r2SCAN predicts that K2NO3I [R3m] has a total magnetic moment per formula unit of 0.00 μB.
r2SCAN gives Au2BaSb2 [P4/nmm] a net magnetic moment of 0.00 μB/formula unit.